Computed values

Formula; Space group; System; Method; Remark; Result; lab value
Mn3GeN; Cmcm; -; r2SCAN; -; "hull distance 0.0 meV per atom; cohesive energy Ec 4.07 eV atom⁻¹; total DOS at the Fermi energy 0.35 per eV per atom; band-structure Sommerfeld coefficient γ_band 4.15 mJ/(mol K²); density 6.49 g/cc"; -
Nb4BC; Fdd2; -; PBEsol+DMFT; -; γ 10.908 mJ/(mol K²); -
Sr-Pd-Au compound Sr2Pd3Au; R-3m; -; r2SCAN; -; "hull distance 0.0 meV per atom; cohesive energy Ec 3.92 eV atom⁻¹; total DOS at the Fermi energy 0.40 per eV per atom; band-structure Sommerfeld coefficient γ_band 5.58 mJ/(mol K²); density 9.19 g/cc; formation energy per atom including spin-orbit coupling -0.702 eV atom⁻¹"; -
Y2Co3Sn5; Cmc21; -; r2SCAN; -; "hull distance 83 meV per atom; cohesive energy Ec 4.17 eV atom⁻¹; total DOS at the Fermi energy 0.55 per eV per atom; band-structure Sommerfeld coefficient γ_band 12.9 mJ/(mol K²); density 7.97 g/cc; formation energy per atom including spin-orbit coupling -0.301 eV atom⁻¹"; -
delta-AuSn; P63/mmc; element: Au; a learned potential, harmonic, on a structure that the potential relaxed and DFT didn't; -; "upper-to-lower edge frequency ratio of the lowest phonon band gap (machine-learning potential, 1 if no gap) 1; zero-point energy from a machine-learned potential 17.7 meV per atom; vibrational entropy at 298 K by a learned potential 95.4 J/(mol K); centroid of the Au partial VDOS from a machine-learned force field (MLFF) 83 cm⁻¹; MLIP-predicted per-axis RMS thermal displacement of Au atoms at 298 K 0.115 Å"; standard entropy 93.7 J/(mol K) (298 K)
SrCuS2 (strontium copper sulfide); P4/nmm; -; r2SCAN; -; "hull distance 77 meV per atom; cohesive energy Ec 4.20 eV atom⁻¹; total DOS at the Fermi energy 0.31 per eV per atom; band-structure Sommerfeld coefficient γ_band 2.92 mJ/(mol K²); density 4.23 g/cc"; -
Sc-Mg-Zn-Ga compound Sc4MgZnGa2; R-3m; -; r2SCAN; -; "hull distance 27 meV per atom; cohesive energy Ec 3.60 eV atom⁻¹; total DOS at the Fermi energy 0.65 per eV per atom; band-structure Sommerfeld coefficient γ_band 12.24 mJ/(mol K²); density 4.40 g/cc"; -
LaPd2Sb2; P4/nmm; -; r2SCAN; -; "hull distance 0.0 meV per atom; cohesive energy Ec 4.40 eV atom⁻¹; total DOS at the Fermi energy 0.35 per eV per atom; band-structure Sommerfeld coefficient γ_band 4.05 mJ/(mol K²); density 8.61 g/cc; formation energy per atom including spin-orbit coupling -0.950 eV atom⁻¹"; Sommerfeld coefficient 6.9 mJ/(mol K²) (CaBe2Ge2 type, polycrystal, specific heat)
Sr-Mg-Zn compound SrMg22Zn6; Fm-3m; -; r2SCAN; -; "hull distance 61 meV per atom; cohesive energy Ec 1.68 eV atom⁻¹; total DOS at the Fermi energy 0.39 per eV per atom; band-structure Sommerfeld coefficient γ_band 26.7 mJ/(mol K²); density 2.61 g/cc"; -
ZrTaNb6; Amm2; -; r2SCAN; -; "hull distance 53 meV per atom; cohesive energy Ec 6.48 eV atom⁻¹; total DOS at the Fermi energy 1.48 per eV per atom; band-structure Sommerfeld coefficient γ_band 27.84 mJ/(mol K²); density 9.28 g/cc; formation energy per atom including spin-orbit coupling 0.049 eV atom⁻¹"; -
V-Co-Be compound VCo3Be2; Cmcm; double counting: fixed, bands: r2scan, kelvin: 600; r2SCAN+DMFT at 600 K with a fixed double counting; -; "smaller of the magnetic-ion shares of the valence and conduction band edge states in DMFT, taken as 0 when no gap exists or a wide band sets it 0.00 %; electronic heat capacity coefficient by DMFT 3.0 mJ/(mol K²)"; -
Sc-Au-Sn compound Sc6Au5Sn; Immm; -; r2SCAN; -; "hull distance 33 meV per atom; cohesive energy Ec 4.52 eV atom⁻¹; total DOS at the Fermi energy 0.64 per eV per atom; band-structure Sommerfeld coefficient γ_band 18.2 mJ/(mol K²); density 9.54 g/cc; formation energy per atom including spin-orbit coupling -0.837 eV atom⁻¹"; -
Ni-Rh-Ir compound Ni2RhIr2; C2/m; -; r2SCAN; -; "hull distance 32 meV per atom; cohesive energy Ec 5.79 eV atom⁻¹; total DOS at the Fermi energy 1.09 per eV per atom; band-structure Sommerfeld coefficient γ_band 12.85 mJ/(mol K²); density 15.81 g/cc; formation energy per atom including spin-orbit coupling 0.000 eV atom⁻¹"; -
Ag2CdGeS4; Pmn21; -; r2SCAN, harmonic, at constant volume; -; molar heat capacity at constant volume at 298 K (harmonic, r²SCAN) 183.2 J/(mol K); -
Ti2Ru6C (titanium ruthenium carbide); Fm-3m; -; PBEsol+DMFT; -; γ 19.116 mJ/(mol K²); -
ScNbSb (scandium niobium antimonide); Pnma; -; r2SCAN; -; "hull distance 71 meV per atom; cohesive energy Ec 5.01 eV atom⁻¹; total DOS at the Fermi energy 0.46 per eV per atom; band-structure Sommerfeld coefficient γ_band 3.24 mJ/(mol K²); density 6.78 g/cc; formation energy per atom including spin-orbit coupling -0.676 eV atom⁻¹"; -
BaInAlF6 (barium indium aluminum fluoride); P3m1; -; r2SCAN; -; "S_vib(50 K) 36.0 J/(mol K); S_vib(100 K) 94.5 J/(mol K); S_vib(200 K) 190.8 J/(mol K); S_vib(298 K) 261.9 J/(mol K); S_vib(600 K) 405.9 J/(mol K); S_vib(1000 K) 517.5 J/(mol K)"; -
Co-Al compound Co2Al; Cmmm; (100) surface plane, 8.0 Å film; PBEsol+DMFT; -; γ 52.95 mJ/(mol K²); -
La2AgAl6Si4 (lanthanum silver aluminum silicide); R-3m; -; r2SCAN; -; "hull distance 12 meV per atom; cohesive energy Ec 4.28 eV atom⁻¹; total DOS at the Fermi energy 0.27 per eV per atom; band-structure Sommerfeld coefficient γ_band 8.2 mJ/(mol K²); density 4.01 g/cc"; -
Nb5GaSb2 (niobium gallium antimonide); I4/mcm; -; r2SCAN; -; "hull distance 9 meV per atom; cohesive energy Ec 5.40 eV atom⁻¹; total DOS at the Fermi energy 0.45 per eV per atom; band-structure Sommerfeld coefficient γ_band 8.40 mJ/(mol K²); density 8.84 g/cc; formation energy per atom including spin-orbit coupling -0.390 eV atom⁻¹"; -
molybdenum oxide dichloride (MoOCl2); Cm; -; r2SCAN+U+rVV10; -; "total DOS at the Fermi energy 0.11 per eV per atom; band-structure Sommerfeld coefficient γ_band 1.00 mJ/(mol K²); density 3.82 g/cc"; MoOCl2 (monoclinic, C2/m): density 3.9 g/cm³
cobalt monoboride (CoB); Pnma; -; r2SCAN, harmonic, at constant volume; -; molar heat capacity at constant volume at 298 K (harmonic, r²SCAN) 35.4 J/(mol K); heat capacity 34.6 J/(mol K) (B27, 298 K)
Ni4SbAs; Imma; -; r2SCAN; -; "hull distance 115 meV per atom; cohesive energy Ec 4.10 eV atom⁻¹; total DOS at the Fermi energy 0.62 per eV per atom; band-structure Sommerfeld coefficient γ_band 8.70 mJ/(mol K²); density 8.73 g/cc; formation energy per atom including spin-orbit coupling -0.095 eV atom⁻¹"; -
tristrontium aluminate (Sr3Al2O6); I4/mmm; -; r2SCAN, harmonic; -; "r2SCAN first phonon gap ω_top/ω_bottom (no gap = 1) 1; r2SCAN zero-point vibrational energy 64.2 meV per atom; vibrational contribution to the entropy at 298 K using the r²SCAN functional 211 J/(mol K)"; Sr3Al2O6 (Pa-3): standard entropy 255.38 J/(mol K) (298 K)
A15 Nb3Ge; Pm-3n; -; PBEsol+DMFT; -; γ 18.012 mJ/(mol K²); Sommerfeld coefficient 30.32 mJ/(mol K²) (A15, low-temperature specific heat)
Sr5In5Si (strontium indium silicide); P-6m2; -; r2SCAN; -; "hull distance 145 meV per atom; cohesive energy Ec 2.76 eV atom⁻¹; total DOS at the Fermi energy 0.43 per eV per atom; band-structure Sommerfeld coefficient γ_band 11.2 mJ/(mol K²); density 4.92 g/cc"; -
AuSn (Au → Pt substitution at 5 of 10 Au sites); -; -; r2SCAN; -; "volume change relative to the constituent elements -2.27 %; heat of formation -0.420 eV/atom; energy relative to the lowest-energy decomposition products 0.011 eV/atom"; -
Ni-Pt compound NiPt; I41/amd; double counting: fixed, bands: r2scan, kelvin: 600; r2SCAN+DMFT at 600 K with a fixed double counting; -; "smaller of the magnetic-ion shares of the valence and conduction band edge states in DMFT, taken as 0 when no gap exists or a wide band sets it 0.00 %; electronic heat capacity coefficient by DMFT 13.8 mJ/(mol K²)"; Pt0.5Ni0.5 (alloy, disordered fcc, Fm-3m): Sommerfeld coefficient 12.81 mJ/(mol K²) (polycrystal, disordered, low-temperature specific heat)
TiPtZn; P63/mmc; -; r2SCAN; -; "hull distance 36 meV per atom; cohesive energy Ec 4.70 eV atom⁻¹; total DOS at the Fermi energy 0.43 per eV per atom; band-structure Sommerfeld coefficient γ_band 3.06 mJ/(mol K²); density 11.52 g/cc; formation energy per atom including spin-orbit coupling -0.740 eV atom⁻¹"; -
amorphous Ta0.9Pb0.1O2.35; -; -; r2SCAN+rVV10; a learned potential made the glass; "vibrational entropy at 300 K 2.59 k_B per atom; energy of zero-point motion 69.6 meV per atom"; -
MoO2F2; Cmcm; -; r2SCAN+rVV10; -; "S_vib(50 K) 8.0 J/(mol K); S_vib(100 K) 28.5 J/(mol K); S_vib(200 K) 70.5 J/(mol K); S_vib(298 K) 104.0 J/(mol K); S_vib(600 K) 177.0 J/(mol K); S_vib(1000 K) 237.0 J/(mol K)"; -
KLiI2Br6; P1; -; r2SCAN+rVV10; -; "hull distance 74 meV per atom; cohesive energy Ec 2.15 eV atom⁻¹; total DOS at the Fermi energy 0.10 per eV per atom; band-structure Sommerfeld coefficient γ_band 2.4 mJ/(mol K²); density 3.83 g/cc; formation energy per atom including spin-orbit coupling -0.719 eV atom⁻¹"; -